Calculated properties

## triclinic ZrTi3B2 (space group P1, #1), P1 order with 41% unlike pairs
HISS results
density of states N(E) averaged over approximately E_F ± 0.4 eV: 0.435 states/eV per atom

## hexagonal BaAuSb (space group P6_3/mmc, #194)
r²SCAN+rVV10 results
5d-projected local density of states at the Fermi level per eV per barium atom: 0.013
5d-projected local density of states at the Fermi level per eV per gold atom: 0.012
5s-projected local density of states at the Fermi level per eV per antimony atom: 0.004
5p-projected local density of states at the Fermi level per eV per antimony atom: 0.048